When LiPt4Ni2Pd2 (Imm2) is calculated with r²SCAN, the volume is 13.9 Å³ per atom. We ran HSE on BaAg₂SiS₃Se (Cmc2₁, No. 36) and found that its volume is 24.1 Å³ per atom. We ran PET-OMat-S (machine-learned potential) on PtPd₂Au (P4/mmm, No. 123) (remark: without LO-TO splitting) and found that its top optical phonon is 186 cm⁻¹. We ran r²SCAN+rVV10 on Cu₂MgSnTe₄ (Pmn2₁, No. 31) and found that its quadrupole coupling size (Mg) is 0.650 MHz, its highest NQR line (Mg) is 0.184 MHz, its field gradient Vzz (Sn) is 0.91 ×10²¹ V/m² and its field gradient's asymmetry (Sn) is 0.38.